First-principles data

Compound, Symmetry, System, Theory, Remark, Result
BaCuZnP₂, I4̄m2, -, r²SCAN, -, heat of formation -0.70 eV/atom
LiHoO₂, P3m1, -, HSE, 4f levels left out, computed band gap Eg 6.25 eV
InAlP2, P3m1, -4.5% biaxial strain in the (0001) plane, SCAN, -, directionally averaged hole effective mass (harmonic mean) 0.331 m0; E_strained − E_unstrained 54.23 meV atom⁻¹; ⟨σ∥⟩ (tension positive) -8.802 GPa
Na2CoP2O7, P42/mnm, -, r²SCAN, -, heat of formation -2.23 eV/atom
ordered Mg₀.₅Cd₀.₅In, C2/m, -, r²SCAN, -, calculated density 6.53 g/cm^3; energy of cohesion 1.95 eV/atom; total DOS at the Fermi energy 0.38 per eV per atom
ilmenite silver antimonate, -, temperature: 300, "PET-MAD, anharmonic (SCPH), on a structure that the potential relaxed and DFT didn't", -, "static frequency of the softest supercell mode at 300 K from SCPH with an MLIP -10 cm^-1; static-limit frequency of the lowest-lying mode that doubles the unit cell, from SCPH at 300 K with a machine-learned force field -10 cm^-1; SCPH anharmonicity score at 300 K computed with a machine-learned interatomic potential 0.23; temperature above which the structure is dynamically stable by SCPH with a machine-learning interatomic potential 740 K"
Cu₂O₂S, I4̄, -, r²SCAN, -, electronic part of the relative permittivity at the r²SCAN level 5.55
NbRuPtIr, P4mm, -, PET-MAD-S 1.6 (machine-learned potential), -, incompressibility 239 GPa